Q: What does r2SCAN give for Y₄SiAs₂S (P2/m, #10)?
A: The imaginary part of the interband dielectric function at 0.5 eV is 17, the imaginary part of the interband dielectric function at 0.75 eV is 18, the imaginary part of the interband dielectric function at 1 eV is 14, the imaginary part of the interband dielectric function at 1.25 eV is 12, the imaginary part of the interband dielectric function at 1.5 eV is 10 and the imaginary part of the interband dielectric function at 2 eV is 9.2.

Q: What does SevenNet-l3i5 (machine-learned potential) give for NaInGeO₄ (I4̄, #82)?
A: The incompressibility is 42 GPa.

Task: estimate the r2SCAN+SOC result for ZrMo₂C₂ (Immm, #71).
Answer: calculated band-gap energy 0.0 eV

Q: What does r2SCAN give for MgPd4Ga2Al (R-3m)?
A: The real relative permittivity (n² − k²) at 633 nm is -8.0 and the imaginary dielectric function ε2(633 nm) is 2.4.